Calculated properties

## PdIrRaSe$_{6}$ [P-6m2]
r2SCAN results
average nearest-neighbour interatomic distance: 2.612 Å
avg. NN distance at the Pd site (6 neighbors): 2.517 Å

## Bi$_{2}$CaO$_{4}$ [C2/m]
HSE06 results
a-axis length: 11.32 Å
b: 3.510 Å
length of lattice vector c: 6.678 Å
ρ: 7.071 g/cm³
average nearest-neighbour interatomic distance: 2.172 Å
interaxial angle β in the conventional cell: 112.5 degrees

## LaNi6Al6 [Immm]
r2SCAN results
per-atom electron population of the occupied La(5d) states: 2.8
occupied La 5d band center relative to the Fermi level: -2.87 eV
per-atom electron population of the occupied La(4f) states: 0.2
occupied La 4f band center relative to the Fermi level: -1.97 eV
per-atom electron population of the occupied Ni(3d) states: 8.8
occupied Ni 3d band center relative to the Fermi level: -2.10 eV

## B2TeO6 [R-3]
r2SCAN+rVV10 results
energy gain on self-trapping of an excess electron: 0.77 eV
electron polaron level below the CBM: 2.02 eV
self-trapping energy E$_{ST}$ of an electron polaron on a metal or metalloid atom: 0.77 eV

## CrW$_{4}$Nb [P4/mmm]
r2SCAN results
real relative permittivity (n² − k²) at 633 nm: 0.16
absorptive part ε$_{2}$ of the complex permittivity for 633 nm light: 26

## NpAcCs$_{2}$Se$_{4}$ [P2/m]
r2SCAN+rVV10 shifted to the HSE06 gap results
static refractive index n(0): 2.23
optical permittivity ε$_{opt}$: 4.96
refractive index at a wavelength of 589 nm: 2.43
Δn(λ → ∞): 0.179
birefringence at 589 nm: 0.378
energy at which direct absorption first reaches 1 per micrometre: 1.96 eV

## Co$_{2}$FeW [Fm-3m]
r2SCAN results
real relative permittivity (n² − k²) at 633 nm: 16
absorptive part ε$_{2}$ of the complex permittivity for 633 nm light: 28

## Zn$_{2}$CdSb$_{3}$ [P2$_{1}$/c]
r2SCAN results
ρ: 6.17 g/cm³
atomisation energy per atom: 2.01 eV per atom

## Ti$_{3}$Mn$_{5}$O$_{16}$ [Cm]
r2SCAN+U results
J$_{s}$: 0.14 T

## AlGdO$_{3}$ perovskite, neutral Al vacancy, Al-rich chemical potentials
r2SCAN results
defect formation energy (no ionic relaxation): 14.33 eV
change in total magnetization: 1 μB

## Bi$_{2}$PbTl$_{5}$ [Pbam]
r2SCAN+rVV10 results
E$_{form}$: -0.03 eV per atom

## WC [Cmcm], at the lattice parameters of WB
PET-MAD-S 1.6 (machine-learned potential) results
min. optical phonon freq. at Γ (imag. as negative): 59.57 cm^-1

## Sr2MnBr6 [P21/c]
r2SCAN+U+rVV10 results
antiferromagnetic ordering temperature: 1.3 K
mean-field transition temperature T$_{MF}$: 2.3 K
asymptotic Curie temperature: -4.0 K

## TiAcAsO$_{2}$ [Cmcm]
r2SCAN results
density of states at the Fermi level: 0.011 per eV per atom

## MoO3 [R3m]
r2SCAN+rVV10 results
ρ: 4.24 g/cm³
formation energy with respect to competing phases: 30 meV atom⁻¹
atomisation energy per atom: 5.70 eV per atom
lab value: MoO3 (orthorhombic, Pnma): density = 4.692 g/cm³, cohesive energy = 2136 kJ/mol (atomization energy at 0 K)

## PtSn (10-10) [P6$_{3}$/mmc]/CaAgP (10-10) [P-62m] stack
r2SCAN+rVV10 results
remark: this method failed a lab check: work of separation
work of separation: 1.57 J/m2